Simulation summary

At the r²SCAN level, As on C's site next to a vacancy of C in C [Fd-3m] shows an E_bind for (As_{C}-V_{C})^• from As_{C}^• + V_{C}^× (positive = bound) of 5.52 eV, an E_bind for (As_{C}-V_{C})^× from As_{C}^• + V_{C}′ (positive = bound) of 7.08 eV and an E_bind for (As_{C}-V_{C})′ from As_{C}^• + V_{C}′′ (positive = bound) of 10.30 eV.
At the PBE0 level, Cl substituting for O complexed with La substituting for Zr (Cl_{O}–La_{Zr}) in monoclinic ZrO2 [No. 14] shows an E_bind for (Cl_{O}-La_{Zr})^•• from Cl_{O}^•• + La_{Zr}^× (positive = bound) of 0.97 eV, an E_bind for (Cl_{O}-La_{Zr})^× from Cl_{O}^• + La_{Zr}′ (positive = bound) of 0.66 eV and an E_bind for (Cl_{O}-La_{Zr})′ from Cl_{O}^× + La_{Zr}′ (positive = bound) of 0.62 eV.